Computed values

* Na3AgPd2Te4 [Pmn21]: r2SCAN+rVV10 net magnetic moment 0.00 μB per atom
* MnPtRhO6 [P-31c]: DFT (r2SCAN) net magnetic moment 0.11 μB per atom
* RbYVCl6 [No. 163]: r2SCAN+U+rVV10 net magnetic moment 0.33 μB per atom
* Cs2Ac2NpS6 [No. 12]: r2SCAN+rVV10 net magnetic moment 0.27 μB per atom
* TlMnNpS4 [No. 11]: DFT (r2SCAN) net magnetic moment 1.00 μB per atom
* LaFeO3 [P4mm]: hybrid DFT (HSE06) net magnetic moment 0.00 μB per atom [measured: LaFeO3 (orthorhombic perovskite, Pnma): saturation moment per atom 0.0088 μB (single crystal, in a saturating field, weak ferromagnetic moment of canted antiferromagnet, bulk)]
* Mg8VO9 [No. 139]: DFT (r2SCAN) net magnetic moment 0.00 μB per atom
* Co2PdPtFe8 [No. 12]: HSE12s net magnetic moment 2.50 μB per atom
* PbCu2(SeO3)2Br2 [No. 63]: r2SCAN+U net magnetic moment 0.00 μB per atom
* HgTe7 [No. 152]: r2SCAN+rVV10 net magnetic moment 0.00 μB per atom
* Li2PdH3 [No. 12]: DFT (r2SCAN) net magnetic moment 0.00 μB per atom
* RbCeCuBr6 [P-1]: r2SCAN+rVV10 net magnetic moment 0.00 μB per atom
* Mn3FeCo2Ni6 [No. 25]: DFT-PBEsol net magnetic moment 1.31 μB per atom
* Ti3VS6 [No. 163]: DFT (r2SCAN) net magnetic moment 0.00 μB per atom
* Ni3FeTe4 [P-43m]: DFT (r2SCAN) net magnetic moment 0.00 μB per atom
* CsCeF6 [No. 84]: DFT (r2SCAN) net magnetic moment 0.12 μB per atom
* CaLa2O2 [I4/mmm]: r2SCAN+rVV10 net magnetic moment 0.23 μB per atom
* Bi2NiTeO8 [No. 65]: r2SCAN+U net magnetic moment 0.00 μB per atom
* Co2Ni7, (11-20) film, about 8 Å thick ({211} on the underlying cubic axes), with Cu for the outermost Ni: optB88-vdW net magnetic moment 0.73 μB per atom
* BaSr17 [No. 12]: DFT (r2SCAN) net magnetic moment 0.00 μB per atom
* LiCa3RuO6 [No. 167]: DFT (r2SCAN) net magnetic moment 0.00 μB per atom
* BiInTe2 [No. 166]: rev-vdW-DF2 net magnetic moment 0.00 μB per atom
* dicalcium aluminate (Ca2Al2O5) [No. 46]: DFT (r2SCAN) net magnetic moment 0.00 μB per atom
* Ba2MnB6O12 [No. 148]: r2SCAN+U net magnetic moment 0.24 μB per atom
* Li2CePaTe4 [No. 10]: r2SCAN+rVV10 net magnetic moment 0.00 μB per atom
* ZrSn2O6 [P42/mnm]: hybrid DFT (HSE06) net magnetic moment 0.00 μB per atom
* MnFe3Al4 [No. 123]: DFT (r2SCAN) net magnetic moment 0.07 μB per atom
* Hf4CN3 [No. 65]: DFT (r2SCAN) net magnetic moment 0.00 μB per atom
* Li2UI6 [No. 162]: r2SCAN+rVV10 net magnetic moment 0.00 μB per atom
* diaboleite (H4Pb2CuO4Cl2): LC-ωPBE net magnetic moment 0.08 μB per atom
* FeCo4In5 [P4/mmm]: DFT-PBEsol (remark: doubtful) net magnetic moment 0.33 μB per atom
* La2CdNiO6 [P21/c]: DFT (r2SCAN) net magnetic moment 0.00 μB per atom